Q: What does r2SCAN + SOC give for BiTeSe [C2/m, No. 12] (remark: The undoped crystal's own electrons and holes change the coefficient by 10 μV/K or more up to 10¹⁹ per cm³ at 300 K, up to 10²⁰ at 600 K and up to 10²⁰ at 900 K, and the second set's often at heavier doping and lower temperature too. Those values, of which some even have their sign reversed, hang on the gap, and on giving electrons and holes the same relaxation time. r2SCAN usually makes a gap too narrow. HSE06 gives these bands a gap of 0.04 eV)?
A: The zero-doping Seebeck coefficient at 300 K in the third most conductive principal direction is 165 μV K⁻¹, the zero-doping Seebeck coefficient at 600 K in the third most conductive principal direction is 174 μV K⁻¹ and the zero-doping Seebeck coefficient at 900 K in the third most conductive principal direction is 159 μV K⁻¹.

Task: estimate the DFT-r2SCAN result for the alpha-cristobalite SiO2(101) surface [P41212, No. 92] (slab thickness = 12.3 Å).
Answer: surface electron affinity (EA) 2.29 eV
In the lab, SiO2 (amorphous) shows a surface electron affinity of 0.9 eV (298 K).

Task: estimate the r2SCAN+rVV10 with HSE06 band edges result for silica(101) (P41212) with a hexagonal tungsten disulfide (0001) overlayer.
Answer: VBO (WS2 relative to SiO2) 4.72 eV and CBO (WS2 relative to SiO2) -1.33 eV

Q: What does DFT-r2SCAN give for HfZr3Pd4 [Pm, No. 6]?
A: The volume is 18.9 Å³/atom.

Task: estimate the DFT-HSE06 result for Mg3Si6As8 [P4332, No. 212].
Answer: theoretical direct gap Eg^dir 2.36 eV and bandgap calculated with spin–orbit coupling (SOC) 2.31 eV

Q: What does HISS give for Al2Ga2N3P [Cm, No. 8]?
A: The directionally averaged hole effective mass (harmonic mean) is 0.353 m_0 and the E_mix (ref. Ga4N3P and Al4N3P, both Cm) is -30.02 meV per atom.

Q: What does DFT-r2SCAN give for YScS3 [Pnma]?
A: The first-step O2 uptake by mass is 7.0 %.

Q: What does DFT-r2SCAN give for SrMg2Zn2Sn2 [R-3m, No. 166]?
A: The bare conduction-electron plasma energy Ep is 3.37 eV, the smallest eigenvalue of the unscreened plasma frequency tensor is 2.54 eV, the energy of the lowest-lying plasmon is 11.71 eV, the interband absorption onset energy is 0.38 eV, the solar absorptance of an opaque sample is 43 % and the visible light transmittance of a 10 nm film is 13 %.

Q: What does r2SCAN+rVV10 give for amorphous 43TiO2–57TeO2 (mol%) (remark: a learned potential made the glass)?
A: The ρ is 4.902 g/cm3, the E-modulus is 62.306 GPa, the cation coordination number (mean) is 4.595, the mean bond distance is 1.939 Å and the E_form is -2.034 eV atom⁻¹.

Task: estimate the DFT-r2SCAN result for monoclinic AlNbO4.
Answer: Pugh's ratio B/G 2.69, speed of longitudinal sound waves 7.88 km s⁻¹, shear-wave speed cs 3.93 km s⁻¹, mean sound speed 4.41 km s⁻¹, θ_Debye 577 K and minimum lattice thermal conductivity 1.7 W/(m K)

Task: estimate the DFT-r2SCAN result for Li3Mn3RhS8 [R-3m, No. 166].
Answer: average Bader volume per Li atom 3.6 Å^3, average Bader volume per Mn atom 9.6 Å^3, average Bader volume per Rh atom 13.6 Å^3 and average Bader volume per S atom 25.0 Å^3

Q: What does DFT-r2SCAN give for Ni2PdBi4 [C2/m, No. 12]?
A: The nearest-neighbour bond length d(Ni–Bi) is 2.64 Å and the nearest-neighbour bond length d(Ni–Pd) is 2.79 Å.

Q: What does DFT-r2SCAN give for Sc5NiPt4 [P4/mmm, No. 123]?
A: The ε″ (interband, 3 eV) is 4.8 and the ε″ (interband, 5 eV) is 18.

Task: estimate the DFT-r2SCAN result for Mg3HgS4 [P-43m, No. 215].
Answer: electronic part of the relative permittivity (εel) 4.62, lattice contribution to the permittivity ε_latt 3.87, refractive index (RI) 2.15, birefringence 0.000, below-bandgap Fresnel reflectance 0.133 and optical polarizability 24.5 Å³ per formula unit

Q: What does DFT-r2SCAN give for BaSrAuGe2Si [Fmmm, No. 69]?
A: The ε″ (interband, 3 eV) is 11 and the ε″ (interband, 5 eV) is 7.6.

Q: What does r2SCAN+rVV10 give for Cs3Pb2I3Br4 [Immm, No. 71]?
A: The electron mass parallel to the b-axis is 0.085 m_0 and the electron effective mass along a is 0.94 m_0.

Q: What does DFT-HSE06 give for Li replacing Mg adjacent to N replacing O in rocksalt MgO (remark: N_O(+4) may not be converged)?
A: The binding energy Eb (Fermi energy at the valence band edge, positive means attraction) is 3.34 eV.

Task: estimate the r2SCAN with HSE06 band edges result for Cl on O's site in Mg3Nb2O8 [Cmce] (site 8f at 0 0.0 0.24) (remark: further charges may be stable).
Answer: photoluminescence linewidth at 300 K for recombination of a valence-band hole with the defect in charge state 0 0.63 eV

Task: estimate the DFT-r2SCAN result for Ni2PtAl [I-4m2, No. 119].
Answer: ΔHf -0.55 eV atom⁻¹

Task: estimate the r2SCAN+rVV10 with HSE06 band edges result for H in an interstitial position in anti-CdCl2-type Cs2O [R-3m, No. 166] (Δμ at the growth limit of lowest defect ΔHf) (remark: further charges may be stable).
Answer: E_f(q = +1, EF = E_VBM) -1.39 eV and E_f(q = -1, EF = E_VBM) 3.00 eV

Q: What does DFT-PBEsol give for MnIr3 [I4/mmm, No. 139] (moments aligned in the same direction)?
A: The a is 3.774 Å, the unit-cell parameter c is 7.557 Å, the mass density is 19.49 g/cm3 and the average nearest-neighbor distance is 2.669 Å.

Q: What does DFT-r2SCAN give for Ta5Rh4Pt [P4/mmm] (remark: metallic, and in good metals electrons carry most of the heat)?
A: The Pugh's ratio B/G is 2.73, the speed of longitudinal sound waves is 4.91 km s⁻¹, the shear-wave speed cs is 2.43 km s⁻¹, the mean sound speed is 2.73 km s⁻¹, the θ_Debye is 325 K and the minimum lattice thermal conductivity is 0.87 W/(m K).

Task: estimate the DFT-r2SCAN result for RbPaV2O8 [P-3m1].
Answer: electron mass m* in the basal (ab) plane 1.5 m_0 and me* along c 17 m_0

Task: estimate the DFT-r2SCAN result for the Be0.6Zr0.4O1.4–indium phosphide interface (remark: a learned potential made the glass; this method failed its lab check).
Answer: mass density of the insulator 4.107 g/cm3 and optical dielectric constant of the insulator 3.700

Q: What does r2SCAN+rVV10 give for TaS3 [C2/m, No. 12] (remark: metallic, and in good metals electrons carry most of the heat)?
A: The Pugh's ratio B/G is 1.85, the speed of longitudinal sound waves is 3.48 km s⁻¹, the shear-wave speed cs is 1.95 km s⁻¹, the mean sound speed is 2.17 km s⁻¹, the θ_Debye is 239 K and the minimum lattice thermal conductivity is 0.56 W/(m K).

Task: estimate the DFT-r2SCAN result for KB3H8 [Cmcm, No. 63].
Answer: E_hull 56 meV per atom, crystal binding energy relative to isolated atoms 3.43 eV atom⁻¹ and mass density 1.14 g/cm3

Q: What does DFT-HSE06 give for a (100) thin film of CeCoGe3 (film thickness ~11 Å)?
A: The theoretical bandgap is 0.00 eV.

Task: estimate the r2SCAN+U result for RbLiPuBr5 [C2/c, No. 15].
Answer: E_hull 30 meV per atom and mass density 4.12 g/cm3

Task: estimate the r2SCAN+rVV10 result for CsRb2TeF [P4/mmm, No. 123].
Answer: 5p orbital population per Te atom (occupied states) 5.3, occupied Te 5p band center relative to the valence band maximum -0.51 eV, 2p orbital population per F atom (occupied states) 5.9 and occupied F 2p band center relative to the valence band maximum -4.16 eV

Task: estimate the DFT-PBEsol result for spinel CdGa2O4 [Fd-3m].
Answer: lowest q = 0 optical phonon frequency ν_opt (minus sign if imaginary) 129.1 cm⁻¹, direction-averaged lattice contribution to the thermal conductivity at 300 K 11.54 W/(m K) and average lattice thermal conductivity of the isotopically pure crystal at 300 K 11.66 W/(m K)

Q: What does DFT-HSE06 give for O on C's site next to S on C's site in C [Fd-3m]?
A: The trap level Et − Ev (2+/+) is 1.28 eV and the trap depth Ec − Et (2+/+) is 4.02 eV.

Task: estimate the r2SCAN+rVV10 result for C12H8O4Pb [C2/c, No. 15].
Answer: rate of change of the band gap with pressure -91.1 meV/GPa, theoretical volumetric deformation potential of the energy gap 1.70 eV, theoretical change in the smallest direct energy gap per unit volumetric strain 1.61 eV and bulk modulus B 18.7 GPa